Simulation summary

CdZnTe2 (#8) by r2SCAN+rVV10 => G-modulus 17.6 GPa, modulus of elasticity in tension 46.9 GPa, Poisson's ratio ν 0.33, mass density 5.75 g/cm³, bulk modulus −V(∂P/∂V) 46.4 GPa, AU 0.26